Computed values

| crystal | space group | functional | anharmonicity score at 600 K, neglecting zero-point vibrations, from SCPH using a potential corrected to the r2SCAN+U level | lowest static phonon frequency among cell-doubling modes, from SCPH at 600 K using an r2SCAN+U-corrected interatomic potential [cm^-1] | static frequency of the lowest Γ-point optical phonon at 600 K (SCPH, r2SCAN+U-corrected potential) [cm^-1] | lowest optical phonon frequency at Γ in the static limit, provided the mode is polar (SCPH, 600 K, r2SCAN+U-corrected MLIP) [cm^-1] | static ω_min in the supercell (SCPH, 600 K, r2SCAN+U-corrected MLIP) [cm^-1] | S_vib at 600 K (SCPH, r2SCAN+U-corrected MLIP) [J/(mol K)] |
|---|---|---|---|---|---|---|---|---|
| orthorhombic potassium niobium tungsten oxide KNbWO₆ | Ima2 | self-consistent phonons (a learned potential corrected by r2SCAN+U, on DFT's structure as the potential relaxed it when warm) | 0.41 | 21 | 22 | 22 | 21 | 331.2 |